First-principles data

r2SCAN+D3(BJ)+SOC gives AlLu₄Mg₃ (P4/mmm) a cell volume of 191.1 Å³, a number of atoms in the cell of 8 and a volume per atom of 23.88 Å³.
PBEsol predicts that Ta3AuC2As (P21/m) has a cell volume (14 atoms) of 198.0 Å³ and a volume per atom of 14.14 Å³.
PBEsol predicts that CrIr₃ (Pm3̄m) has a cell volume of 53.86 Å³ and a number of formula units Z of 1.
PBEsol gives Mo₂Nb (Fd3̄m) a cell volume (24 atoms) of 401.8 Å³.
r2SCAN+U predicts that Nd4NiMn3O12 (P-1) has a cell volume (Z = 1) of 234.0 Å³ and a volume per atom of 11.70 Å³.
r2SCAN predicts that P₄Se₃ (tetraphosphorus triselenide) (R3m) has a cell volume (hexagonal axes) of 617.0 Å³ and a number of formula units Z of 3.
r2SCAN gives La₂RhSi₂ (C2/m) a cell volume of 459.2 Å³ and a number of formula units Z of 4.
PBEsol gives AgBiK₂ (Cmcm) a cell volume of 554.2 Å³ and a number of formula units Z of 4.
PBEsol predicts that Cs₂F₄KTl (Cm) has a cell volume (Z = 2) of 386.4 Å³.
PBEsol gives AuCuFrKTe₂ (P3m1) a cell volume of 194.1 Å³ and a number of formula units Z of 1.
r2SCAN predicts that Y2AsSe (R-3m) has a cell volume (hexagonal axes) of 292.2 Å³ and a number of atoms in the cell of 12.
optB86b-vdW gives RuCuAl2 (R3m) a cell volume (hexagonal axes) of 167.4 Å³ and a number of formula units Z of 3.